hafnium disulfide (0001) (P-3m1) on tin disulfide (0001) (P-3m1) | r²SCAN+rVV10 | separation work 0.275 J m⁻² | minimum interfacial distance 3.71 Å | interface dipole barrier -0.0468 eV
dizirconium silicide (101) (I4/mcm) on boron nitride (0001) (P63/mmc) | r²SCAN+rVV10 (remark: this method failed a lab check: work of separation) | separation work 0.456 J m⁻²
alumina(01-12) (R-3c) on zinc oxide (10-10) (P63mc) | r²SCAN+rVV10 | separation work 1.38 J m⁻² | minimum interfacial distance 1.86 Å | interface dipole barrier -0.503 eV
magnesium fluoride (100) (P42/mnm) on magnesium oxide (100) (Fm-3m) | r²SCAN+rVV10 | separation work 0.929 J m⁻² | minimum interfacial distance 1.98 Å | interface dipole barrier 0.443 eV
sodium(111) (Im-3m) on trinickel boride (010) (Pnma) | r²SCAN+rVV10 | separation work 1.70 J m⁻² | minimum interfacial distance 2.62 Å | Φ(film) − Φ(substrate) -1.72 eV
barium fluoride (111) (Fm-3m) on strontium chloride (111) (Fm-3m) | r²SCAN+rVV10 | separation work 0.385 J m⁻² | minimum interfacial distance 2.35 Å | interface dipole barrier -0.912 eV
barium hexafluorogermanate (10-10) (R-3m) on Ag2BaSnS4(001) (I222) | r²SCAN+rVV10 | separation work 0.489 J m⁻² | minimum interfacial distance 2.71 Å | interface dipole barrier -0.334 eV
gallium arsenide (100) (F-43m) on barium titanate (100) (Amm2), coincidence cell 2 | r²SCAN+rVV10 | separation work 1.32 J m⁻² | minimum interfacial distance 1.87 Å | interface dipole barrier 0.155 eV
Sb2Te2Se(0001) (R-3m) on cadmium selenide (111)A (F-43m) | r²SCAN+rVV10 | separation work 0.360 J m⁻² | minimum interfacial distance 3.17 Å | interface dipole barrier -0.343 eV
P63/mmc NbSe2(0001) on P4mm BaTiO3(100) | r²SCAN+rVV10 (remark: this method failed a lab check: work of separation) | separation work 0.573 J m⁻²
P-3m1 SrMg2Sb2(0001) on R-3m GeSb2Te4(0001) | r²SCAN+rVV10 | separation work 0.40 J m⁻² | minimum interfacial distance 3.02 Å | interface dipole barrier -0.07 eV
Pm-3m LuMg(111) on Fm-3m Au(111) | r²SCAN+rVV10 | separation work 3.89 J m⁻² | minimum interfacial distance 2.60 Å | Φ(film) − Φ(substrate) -2.26 eV
zirconia(110) (Pca21) on cadmium selenide (110) (F-43m) | r²SCAN+rVV10 | separation work 0.762 J m⁻² | minimum interfacial distance 2.20 Å | interface dipole barrier -1.06 eV
sodium selenide (111) (Fm-3m) on tin niobate (100) (C2/c) | r²SCAN+rVV10 | separation work 0.648 J m⁻² | minimum interfacial distance 2.27 Å | interface dipole barrier -1.61 eV
sodium chloride (100) (Fm-3m) on cesium dichloroiodide (12-32) (R-3m) | r²SCAN+rVV10 | separation work 0.150 J m⁻² | minimum interfacial distance 2.83 Å | interface dipole barrier -0.0455 eV
zirconia(110) (P21/c) on indium disilicate (110) (C2/m) | r²SCAN+rVV10 | separation work 1.58 J m⁻² | minimum interfacial distance 2.10 Å | interface dipole barrier -1.04 eV
PtSn(10-11) (P63/mmc) on barium hydride iodide (001) (P4/nmm) | r²SCAN+rVV10 (remark: this method failed a lab check: work of separation) | separation work 0.56 J m⁻²
copper gallium diselenide (110) (I-42d) on TbNiSb(110) (F-43m) | r²SCAN+rVV10 | separation work 1.33 J m⁻² | minimum interfacial distance 2.28 Å | interface dipole barrier 1.18 eV
Pm-3m RuAl(110) on P213 ZrOS(110) | r²SCAN+rVV10 (remark: this method failed a lab check: work of separation) | separation work 1.65 J m⁻²
niobium(111) (Im-3m) on Ta4AlC3(0001) (P63/mmc) | r²SCAN+rVV10 | separation work 3.94 J m⁻² | minimum interfacial distance 2.61 Å | Φ(film) − Φ(substrate) -1.03 eV
Fm-3m Co2FeAl(110) on Fm-3m Co2FeSi(110) | r²SCAN+rVV10 | separation work 5.65 J m⁻² | minimum interfacial distance 2.36 Å | Φ(film) − Φ(substrate) -0.0886 eV
PtSn(10-11) (P63/mmc) on PtIn2(111) (Fm-3m) | r²SCAN+rVV10 | separation work 2.13 J m⁻² | minimum interfacial distance 2.65 Å | Φ(film) − Φ(substrate) 0.595 eV
zirconium(0001) (P63/mmc) on antimony selenide (100) (Pnma) | r²SCAN+rVV10 (remark: this method failed a lab check: work of separation) | separation work 2.75 J m⁻²
gadolinium oxide (110) (Ia-3) on lithium selenide (110) (Fm-3m) | r²SCAN+rVV10 | separation work 1.09 J m⁻² | minimum interfacial distance 1.80 Å | interface dipole barrier -1.90 eV
InGaSb2(112) (P-4m2) [zincblende (110)] on zinc tin antimonide (110) (I-42d), coincidence cell 2 | r²SCAN+rVV10 | separation work 1.25 J m⁻² | minimum distance across the interface 2.61 Å | interface dipole potential step -0.09 eV
indium monosulfide (101) (Pnnm) on platinum disulfide (0001) (P-3m1) | r²SCAN+rVV10 | separation work 0.447 J m⁻² | minimum interfacial distance 2.94 Å | interface dipole barrier -0.0527 eV
Fm-3m MgO(100) on I4/mmm Sr4As2O(001) | r²SCAN+rVV10 | separation work 0.577 J m⁻² | minimum interfacial distance 2.62 Å | interface dipole barrier -0.392 eV
platinum(100) (Fm-3m) on cadmium silicon arsenide (110) (I-42d) | r²SCAN+rVV10 (remark: this method failed a lab check: work of separation) | separation work 3.46 J m⁻²
InGaSb2(100) (P-4m2) [zincblende (110)] on InGaO3(10-12) (P63/mmc) | r²SCAN+rVV10 | separation work 0.94 J m⁻² | minimum interfacial distance 1.88 Å | interface dipole barrier -1.06 eV
Pnma Sr2Sn(001) on Pca21 Bi2MoO6(110) | r²SCAN+rVV10 | separation work 1.89 J m⁻² | minimum interfacial distance 2.39 Å | interface dipole barrier -1.23 eV
Re(0001) on TaN-ended TaN(11−21) (ε-TaN structure) | r²SCAN+rVV10 | ideal work of separation (W_sep) 3.78 J m⁻² | work of adhesion (capped at twice the metal surface energy) 3.78 J m⁻² | equilibrium contact angle 80 deg | equilibrium interfacial distance d0 2.05 Å
thallium(10-10) (P63/mmc) on hafnium silicate (100) (I41/amd) | r²SCAN+rVV10 (remark: this method failed a lab check: work of separation) | separation work 0.494 J m⁻²